Calculations on AgHf2 (I4/mmm, tetragonal) with DFT (r2SCAN) yield a Hf 5d PDOS at EF (states/eV/Hf atom) of 0.31 and an Ag 4d PDOS at EF (states/eV/Ag atom) of 0.029.
Calculations on the point defect Al_Ca in α-AlCaF5 (growth conditions most conducive to defect formation) with r2SCAN with HSE06 band edges (remark: further charges may be stable) yield an E_f(q = +1, EF = E_VBM) of -5.03 eV, an E_f(q = 0, EF = E_VBM) of 3.05 eV and an E_f(q = -1, EF = E_VBM) of 11.07 eV.
Calculations on AsIn2Sb (I-42d, tetragonal) with r2SCAN+rVV10 yield a mass density of 5.66 g/cm³, a ΔE vs. competing phases of 9 meV atom⁻¹ and an E_coh per atom of 3.06 eV atom⁻¹.
Calculations on electrons in the conduction band of BC3Lu3 (Cmcm, orthorhombic) with r2SCAN + spin-orbit coupling (remark: The undoped crystal's own electrons and holes change the coefficient by 10 μV/K or more up to 10²¹ per cm³ at 300 K, up to 10²¹ at 600 K and up to 10²¹ at 900 K, and the second set's often at heavier doping and lower temperature too. Those values hang on the overlap, and on giving electrons and holes the same relaxation time. r2SCAN can close a real gap) yield an absolute Seebeck coefficient S(T = 600 K) at doping level N = 1e+18 cm⁻³ of -6 μV/K and an absolute Seebeck coefficient S(T = 600 K) at doping level N = 1e+20 cm⁻³ of -7 μV/K.
Calculations on Ag2BaC2O6 (P-3, trigonal) with r2SCAN+rVV10 (remark: elastically unstable) yield a mass density of 4.76 g/cm³.
With r2SCAN+D4, we obtain for C4H6N4O3Te2 (P-1, triclinic) an E_f of -0.11 eV atom⁻¹.
Calculations on AcNb2O6 (P4/mmm, tetragonal) with DFT (r2SCAN) yield a mean atomic volume of 14.3 Å^3/atom.
Calculations on a-Zr19.8Si13.3La2.9O50.5N13.4 with r2SCAN+rVV10 (remark: a learned potential made the glass) yield a dielectric constant (electronic part) of 4.34 and a relative permittivity εr (static) of 18.2.
With DFT (r2SCAN), we obtain for Au6Ca2Mg (P-3m1, trigonal) a DOS at the Fermi level of 0.31 per eV per atom.
Calculations on 1T-ZrSe2 (P-3m1) with rev-vdW-DF2 yield a mean atomic volume of 25.1 Å^3/atom.
With r2SCAN+rVV10 with HSE06 band edges, we obtain for the point defect V_Te in MgTe2Zn (I-42d, tetragonal) (remark: further charges may be stable) a number of unpaired spins in charge state +2 of 0.00, a number of unpaired spins in charge state 0 of 0.00, a number of unpaired spins in charge state -1 of 1 and a number of unpaired spins in charge state -2 of 0.00.
With r2SCAN+rVV10, we obtain for BrCl4K5 (C2/m, monoclinic) a C44 of 9.0 GPa, a C55 of 13.4 GPa, a C66 of 19.6 GPa, a C15 of -3.0 GPa, a C25 of -6.4 GPa and a C35 of 9.3 GPa.
With DFT (r2SCAN), we obtain for NbVB3 (Cmcm) a magnitude of the V quadrupole coupling constant of 3.40 MHz and a highest nuclear quadrupole resonance frequency of vanadium of 0.725 MHz.
With DFT (r2SCAN), we obtain for rhombohedral FLaO an average partial charge on lanthanum by Bader partitioning of 2.21 e, an average partial charge on oxygen by Bader partitioning of -1.37 e and an average partial charge on fluorine by Bader partitioning of -0.84 e.
Calculations on Rh2HgGa (P42/mmc) with SevenNet-0 (machine-learned potential) (remark: without LO-TO splitting) yield an ω_max(Γ) of 209 cm⁻¹.
With r2SCAN shifted to the HSE06 gap, we obtain for AgLuOTe (P4/nmm, tetragonal) an ordinary index no at 589 nm (E ⊥ c) of 3.33 and a n (E ∥ c, λ = 589 nm) of 3.21.